Q: What does r2SCAN+U give for Fe2NdBaO5 (No. 51)?
A: The total mag. moment w/o 4f contribution is 0.00 μB per formula unit.

Task: estimate the DFT (r2SCAN) result for Fe6TmGe6 (No. 71).
Answer: total mag. moment w/o 4f contribution 0.00 μB per formula unit

Task: estimate the r2SCAN+rVV10 result for NpSm3K4S8 (No. 166).
Answer: total mag. moment w/o 4f contribution 4 μB per formula unit and magnetization excluding 4f moments 0.11 T

Task: estimate the DFT (r2SCAN) result for Mn2TmGe2 (No. 139).
Answer: total mag. moment w/o 4f contribution 0.00 μB per formula unit

Task: estimate the DFT (r2SCAN) result for GaCoSm3S7 (No. 173).
Answer: total mag. moment w/o 4f contribution 0.00 μB per formula unit

Q: What does DFT (r2SCAN) give for FeTbSi (No. 129)?
A: The total mag. moment w/o 4f contribution is 0.00 μB per formula unit.